Simulation summary

## MgCu4In (space group F-43m)
rMS-RPBEl results
cell volume V: 344.4 Å³
number of atoms in the cell: 24

## B2 LuAg
r²SCAN results
cell volume V (2 atoms): 43.94 Å³

## LaInSn2 (space group P4/mmm)
r²SCAN results
cell volume V: 109.9 Å³
number of atoms in the cell: 4

## Na5CuSb2 (space group R-3m)
PBE+D3(BJ) results
cell volume V (hexagonal axes, Z = 3): 604.9 Å³

## BaSrZrSnO6 (space group I4/mmm)
MACE-MPA-0 (machine-learned potential) results
cell volume V (40 atoms): 587.7 Å³

## 1T-zirconium disulfide (space group P-3m1)
r²SCAN results
cell volume V (3 atoms): 71.94 Å³

## MgZr3Ni8 (space group R3m)
r²SCAN results
cell volume V (hexagonal axes, 36 atoms): 484.2 Å³

## In2GaP3 (space group Cm)
PBE results
cell volume V: 587.8 Å³
number of atoms in the cell: 24